Calculated properties

Within r2SCAN, MgCo2Ge (#225) is found to have a 400–700 nm absorption cross section per volume of a sphere in water in the small-particle limit of 19 μm²/μm³ and a 700–1350 nm absorption cross section per volume of a sphere in water in the small-particle limit of 4.8 μm²/μm³. Ti2NbC3 (#62) was studied in r2SCAN, where its 400–700 nm absorption cross section per volume of a sphere in water in the small-particle limit equals 8.4 μm²/μm³ and its 700–1350 nm absorption cross section per volume of a sphere in water in the small-particle limit equals 10 μm²/μm³. Y2Ru3Zn (#166) was studied in r2SCAN, where its 400–700 nm absorption cross section per volume of a sphere in water in the small-particle limit equals 14 μm²/μm³ and its 700–1350 nm absorption cross section per volume of a sphere in water in the small-particle limit equals 3.7 μm²/μm³. Within r2SCAN, TaZnAl4 (#47) is found to have a 400–700 nm absorption cross section per volume of a sphere in water in the small-particle limit of 8.2 μm²/μm³ and a 700–1350 nm absorption cross section per volume of a sphere in water in the small-particle limit of 3.3 μm²/μm³. Within r2SCAN, CuCoPdS4 (Imma) is found to have a 400–700 nm absorption cross section per volume of a sphere in water in the small-particle limit of 14 μm²/μm³ and a 700–1350 nm absorption cross section per volume of a sphere in water in the small-particle limit of 3.0 μm²/μm³. Within r2SCAN, ScRh2Ge (#139) is found to have a 400–700 nm absorption cross section per volume of a sphere in water in the small-particle limit of 13 μm²/μm³ and a 700–1350 nm absorption cross section per volume of a sphere in water in the small-particle limit of 4.4 μm²/μm³. Within r2SCAN, Y4AgSe3 (#65) is found to have a 400–700 nm absorption cross section per volume of a sphere in water in the small-particle limit of 30 μm²/μm³ and a 700–1350 nm absorption cross section per volume of a sphere in water in the small-particle limit of 9.8 μm²/μm³. Within r2SCAN, Zr2Mn3Ir (R-3m) is found to have a 400–700 nm absorption cross section per volume of a sphere in water in the small-particle limit of 12 μm²/μm³ and a 700–1350 nm absorption cross section per volume of a sphere in water in the small-particle limit of 4.4 μm²/μm³. MnRhGa (#194) was studied in r2SCAN, where its 400–700 nm absorption cross section per volume of a sphere in water in the small-particle limit equals 20 μm²/μm³ and its 700–1350 nm absorption cross section per volume of a sphere in water in the small-particle limit equals 6.0 μm²/μm³. Within r2SCAN, Ti2RuS4 (#12) is found to have a 400–700 nm absorption cross section per volume of a sphere in water in the small-particle limit of 18 μm²/μm³ and a 700–1350 nm absorption cross section per volume of a sphere in water in the small-particle limit of 8.2 μm²/μm³. ScPtP (#62) was studied in r2SCAN, where its 400–700 nm absorption cross section per volume of a sphere in water in the small-particle limit equals 10 μm²/μm³ and its 700–1350 nm absorption cross section per volume of a sphere in water in the small-particle limit equals 2.9 μm²/μm³. Within r2SCAN, Mg3PtIn3 (P63/mmc) is found to have a 400–700 nm absorption cross section per volume of a sphere in water in the small-particle limit of 9.7 μm²/μm³ and a 700–1350 nm absorption cross section per volume of a sphere in water in the small-particle limit of 3.0 μm²/μm³.